| crystal | space group | functional | L* value | CIELAB a* | CIELAB b* (+ yellow, − blue) | C* (CIELAB color) |
|---|---|---|---|---|---|---|
| AuAgMgBa2 | P4/nmm, No. 129 | DFT-r2SCAN | 91 | -4 | 7 | 8 |